DFT results

1. B2 CoFe: DFT (LDA) unit cell volume (Z = 1) 21.28 Å³
2. Ta2Zr2Ru (space group I4/mmm, #139): MACE-MPA-0 (machine-learned potential) conventional cell volume 191.6 Å³, number of formula units Z 2
3. Ho4Ni2InGe4 (space group C2/m, #12): DFT-r2SCAN unit cell volume (22 atoms) 426.4 Å³, volume per atom 19.38 Å³
4. alpha-TiCl3: r2SCAN+D3(BJ) (remark: doubtful: the run may have ended in a false, metastable or unconverged electronic or spin state) unit cell volume (hexagonal axes) 538.2 Å³, number of atoms in the cell 24
5. Co3NbO6 (space group R3, #146): r2SCAN+rVV10 volume of the unit cell (hexagonal axes) 297.6 Å³, number of formula units Z 3
6. CaScSn (space group I4/mmm, #139): DFT-PBE conventional cell volume (12 atoms) 341.8 Å³
7. Nb2CuC MAX phase: AM05 unit-cell volume (Z = 2) 110.4 Å³
8. HfNbO4 (space group Cmmm, #65): SevenNet-0 (machine-learned potential) volume of the unit cell (Z = 2) 151.1 Å³